Crystal	Method	Work of separation [J/m^2]	Closest atomic contact across the interface [Å]	ΔΦ (PrMg relative to Cu) [eV]
PrMg(111) on Cu(111), lattice match 3	r2SCAN+rVV10	2.29	2.35	-1.41